First-principles data

MgTi2TaO6 (space group R3), -1.6% biaxial strain in the (0001) plane / PBEsol+DMFT / largest lasting moment of a d shell in the paramagnet: 0.544 μB / largest instantaneous moment of a d shell: 1.446 μB / mass enhancement of the quasiparticles: 1.467
Nb2GaC MAX phase (space group P63/mmc) / PBEsol+DMFT / largest lasting moment of a d shell in the paramagnet: 0.090 μB / largest instantaneous moment of a d shell: 1.694 μB / mass enhancement of the quasiparticles: 1.083